Calculated properties

Compound	Symmetry	Theory	Remark	Result
Li3MnNi4O8	C2/m, monoclinic	PBE+U	-	unit cell volume 287.4 Å³; number of formula units Z 2
Na2Mg2OS2	I4/mmm	r²SCAN+rVV10	-	unit cell volume 228.9 Å³; number of formula units Z 2
PbSb2O6-type calcium metaantimonate	-	MACE-MPA-0 (machine-learned potential)	-	unit cell volume (9 atoms) 125.0 Å³
GaScAl2B2N6	Cm, monoclinic	PBE	-	unit cell volume 233.2 Å³; number of formula units Z 2
MgZn7O8	R3m	PBE	-	unit cell volume (hexagonal axes) 593.6 Å³; number of formula units Z 3; volume per atom 12.37 Å³
magnesium zirconate	I4/mcm, tetragonal	r2SCAN	-	unit cell volume 249.3 Å³; number of atoms in the cell 20
Ti11Rh9Pt4	Cmmm, orthorhombic	r2SCAN	-	unit cell volume 718.6 Å³; number of atoms in the cell 48
HfTaSnSe6	P3m1	LDA	-	unit cell volume (9 atoms) 203.9 Å³
RbRu2F6	R-3m, rhombohedral	r2SCAN	-	unit cell volume (hexagonal axes, Z = 6) 844.6 Å³
GaP	C2/m	PBEsol	doubtful: it relaxed to a cell whose proportions differ from the given one's by over 8%	unit cell volume (8 atoms) 161.4 Å³
Mg4Ta2Se9	P-3c1	SevenNet-0 (machine-learned potential)	-	unit cell volume (Z = 2) 706.3 Å³; volume per atom 23.54 Å³
Hg2Zn2S2TeSe	Cm	PBEsol	-	unit cell volume 399.8 Å³; number of formula units Z 2; volume per atom 24.99 Å³